First-principles data

BiCdRbBr₅Cl in P1 by PET-OMAD-S (machine-learned potential) -> E_f -1.17 eV per atom
Lu₂₄Cu₂₃TiO₇₂ (lutetium copper titanium oxide) in P1̄ by r²SCAN+U -> E_f -2.32 eV per atom